Calculations on Ga6PAs5 [Cm] (-3% biaxial strain in the (010) plane) with r2SCAN meta-GGA yield a cell parameter a of 6.687 Å, a unit-cell parameter b of 12.16 Å, a unit-cell parameter c of 6.686 Å, a density of 5.339 g/cm³, a ⟨d$_{NN}$⟩ of 2.372 Å and a minimum first-shell coordination distance d$_{min}$ of P of 2.330 Å. Calculations on FeNaF$_6$ [P4$_2$nm, no. 102] with r²SCAN+U yield an electron effective mass of 11.00 m₀. Calculations on Nb$_2$BSb [P6$_3$/mmc, no. 194] with r2SCAN meta-GGA yield an average Bader charge of Nb of 1.19 e, an average Bader charge of B of -1.60 e and an average Bader charge of Sb of -0.79 e. With r²SCAN+rVV10, we obtain for PuFr$_2$I$_6$ [Fm-3m, no. 225] an E$_{hull}$ of 0.0 meV/atom, a density of 5.82 g/cm³ and a ΔE$_f$ with SOC of -1.472 eV per atom.